Calculated properties

formula  symmetry  theory  result
CMoN2Ta2  Pm  PET-OMAD-S (machine-learned potential)  unit cell volume 67.06 Å³; number of atoms in the cell 6; volume per atom 11.18 Å³
ordered Cd0.5Zn0.5Te  P-4m2  PBE  conventional cell volume (4 atoms) 131.1 Å³
GeSc2Te4  I-4m2  PBE  conventional cell volume 409.2 Å³; number of atoms in the cell 14; volume per atom 29.23 Å³
Ag4Ga3InSr2  P-4m2  PET-OMat-S (machine-learned potential)  volume of the unit cell 233.8 Å³; number of formula units Z 1
Pt3SeTe5  R3  rVV10  volume of the conventional unit cell (hexagonal axes) 696.6 Å³; number of atoms in the cell 27; volume per atom 25.80 Å³
BiO2SeY  Cmcm  PBEsol  unit cell volume 351.8 Å³; number of atoms in the cell 20
Ag2BiCs4Sb  Amm2  PBE  conventional cell volume 718.8 Å³; number of formula units Z 2; volume per atom 44.93 Å³
Bi2Hf6Si  P-62m  r²SCAN  unit-cell volume (9 atoms) 194.7 Å³